Cu4Hf3Ni2 [No. 189] / r²SCAN / hafnium 5d occupation number per atom: 3.2 / centre of gravity of the occupied Hf 5d states with respect to the Fermi energy: -2.60 eV / nickel 3d occupation number per atom: 8.8 / centre of gravity of the occupied Ni 3d states with respect to the Fermi energy: -2.45 eV / copper 3d occupation number per atom: 9.7 / centre of gravity of the occupied Cu 3d states with respect to the Fermi energy: -3.35 eV
Mo3S5Se [R3] / r²SCAN+rVV10 (remark: without LO-TO splitting) / highest optical phonon frequency at Γ: 467 1/cm
CrPPd4Pt [No. 123] / r²SCAN / saturation magnetisation μ_0M_s: 0.40 T / spin polarization ratio at the Fermi level: 63 %
AlGaTa6 [No. 148] / r²SCAN / tantalum 5d occupation number per atom: 4.0 / centre of gravity of the occupied Ta 5d states with respect to the Fermi energy: -2.01 eV / gallium 4s occupation number per atom: 1.1 / centre of gravity of the occupied Ga 4s states with respect to the Fermi energy: -7.33 eV / gallium 4p occupation number per atom: 2.5 / centre of gravity of the occupied Ga 4p states with respect to the Fermi energy: -3.02 eV